Simulation summary

ScInN2 [P4/nmm] was studied in PBEsol, where its absolute entropy at 298.15 K equals 79.44 J/(mol K).
Ca2CdO3 [P-3m1] was studied in r2SCAN, where its absolute entropy at 298.15 K equals 133.14 J/(mol K).